| Crystal | Symmetry | Method | Result |
|---|---|---|---|
| Mg-Cu-Zn compound Mg2Cu2Zn | C2/c | r²SCAN | mean Bader charge (Mg) 1.55 e; mean Bader charge (Cu) -1.20 e; mean Bader charge (Zn) -0.70 e |
| BaPbHgCl6 | P-31c | r²SCAN+rVV10 | mean Bader charge (Ba) 1.64 e; mean Bader charge (Pb) 1.34 e; mean Bader charge (Hg) 0.98 e; mean Bader charge (Cl) -0.66 e |
| Mn-Pd-Au compound MnPdAu4 | C2/m | r²SCAN | mean Bader charge (Mn) 1.07 e; mean Bader charge (Pd) -0.09 e; mean Bader charge (Au) -0.24 e |
| SrIr2GeAs | I4mm | r²SCAN | mean Bader charge (Sr) 1.44 e; mean Bader charge (Ir) -0.65 e; mean Bader charge (Ge) 0.06 e; mean Bader charge (As) -0.20 e |
| calcium magnesium zinc oxide CaMg6ZnO8 | P4/mmm | r²SCAN | mean Bader charge (Ca) 1.49 e; mean Bader charge (Mg) 1.75 e; mean Bader charge (Zn) 1.28 e; mean Bader charge (O) -1.65 e |
| potassium cadmium chloride K3Cd2Cl7 | I4/mmm | r²SCAN+rVV10 | mean Bader charge (K) 0.89 e; mean Bader charge (Cd) 1.22 e; mean Bader charge (Cl) -0.73 e |
| Ag-Au-Zn compound AgAu2Zn3 | Cmmm | r²SCAN | mean Bader charge (Ag) -0.18 e; mean Bader charge (Au) -0.69 e; mean Bader charge (Zn) 0.52 e |
| LaSiF7 | P21/c | r²SCAN | mean Bader charge (La) 2.46 e; mean Bader charge (Si) 3.43 e; mean Bader charge (F) -0.84 e |